DFT results

α-VO(SO4) in P4/n by r²SCAN+U+rVV10 -> K/G 1.08, longitudinal sound velocity 6.26 km s⁻¹, S-wave velocity VS 4.03 km s⁻¹, average sound velocity 4.43 km s⁻¹, Debye temp. 593 K, minimum lattice thermal conductivity 1.6 W/(m·K)
C13H21NO2S2 in P21, #4 by r²SCAN+SOC -> valence-band spin splitting 0.00 meV, spin-orbit-induced spin splitting in the conduction band 0.00 meV
YbNb(BO3)2 in R-3, #148 by DFT-r2SCAN -> cell volume per atom 11.1 Å³/atom
Cs2SnTe5 (cesium tin telluride) in I4/mcm, #140 by r²SCAN+rVV10 -> bulk elastic modulus 19 GPa
SrRh2GeP in I4mm by DFT-r2SCAN -> G 43.2 GPa, elastic modulus (E) 109 GPa, ν 0.26, D_calc 6.89 g/cm3, bulk modulus −V(∂P/∂V) 63.2 GPa, Ranganathan–Ostoja-Starzewski anisotropy index 2.2
Hf2CoSb (hafnium cobalt antimonide) in P21/m, #11 by BEEF-vdW -> density of electronic states g(E) within roughly 0.4 eV on either side of the Fermi level 0.709 states/eV per atom
C12H12N2O2S2Zn in Fdd2, #43 by r²SCAN+rVV10 -> density-of-states mass of conduction electrons 6.5 m0, CB effective density of states at room temperature 4.1e+20 cm⁻³, energy offset of the second conduction band from the first 0.00 eV, effective mass of holes 6.0 m0, mh* (DOS) 10 m0, effective density of states in the valence band at room temperature 8.1e+20 cm⁻³
Y-Pd-Sn compound YPdSn in Pnma, #62 by DFT-r2SCAN -> mean Y Bader volume 16.2 Å^3, mean Pd Bader volume 24.4 Å^3, mean Sn Bader volume 25.5 Å^3